First-principles data

At the r²SCAN+rVV10 level, TaO<sub>2</sub>I in Cmcm (remark: without LO-TO splitting) shows a highest-frequency Γ mode without LO–TO splitting of 799 cm⁻¹.

According to PBE segregation energy in McLean's isotherm, Cu–0.15 at.% Zr alloy (160 nm grain size, Σ5(310) GBs) has a solute concentration in the grain interior of 0.078 at%.